DFT results

With DFT (r2SCAN), we obtain for Sc₂Co₅GeB₂ (P4/mbm, #127) a per-atom electron population of the occupied Ge(4p) states of 3.1, a centre of gravity of the occupied Ge 4p states with respect to the Fermi energy of -4.26 eV, a per-atom electron population of the occupied B(2p) states of 2.7 and a centre of gravity of the occupied B 2p states with respect to the Fermi energy of -4.20 eV. Calculations on BaSn₂ (Fd3̄m, #227) with DFT (r2SCAN) yield a per-atom electron population of the occupied Ba(5p) states of 6.0, a centre of gravity of the occupied Ba 5p states with respect to the Fermi energy of -14.34 eV, a per-atom electron population of the occupied Sn(5s) states of 1.7, a centre of gravity of the occupied Sn 5s states with respect to the Fermi energy of -6.90 eV, a per-atom electron population of the occupied Sn(5p) states of 2.9 and a centre of gravity of the occupied Sn 5p states with respect to the Fermi energy of -2.60 eV.